| Compound | Space group | Theory | Result |
|---|---|---|---|
| Co$_9$Ba$_2$O$_{14}$ | R-3 | HSE06 | maximum absolute site-projected moment within Co spheres 2.60 Bohr magnetons |
| VTaO$_4$ | Cmmm | HSE06 | maximum absolute site-projected moment within V spheres 1.55 Bohr magnetons |
| Cs2RbCr2Br7 | I4/mmm | HSE06 | maximum absolute site-projected moment within Cr spheres 3.61 Bohr magnetons |
| CeCaRbCl$_6$ | P-31c | HSE06 | maximum absolute site-projected moment within Ce spheres 0.98 Bohr magnetons |
| TiMgCsF$_6$ | Imma | HSE06 | maximum absolute site-projected moment within Ti spheres 0.72 Bohr magnetons |
| MoTlCs$_2$Cl$_6$ | Fm-3m | HSE06 | maximum absolute site-projected moment within Mo spheres 2.10 Bohr magnetons |
| CrNpCl6 | C2/m | HSE06 | maximum absolute site-projected moment within Np spheres 3.64 Bohr magnetons; maximum absolute site-projected moment within Cr spheres 2.82 Bohr magnetons |
| C24H20CuN14O6 | P-1 | HSE06 | maximum absolute site-projected moment within Cu spheres 0.73 Bohr magnetons |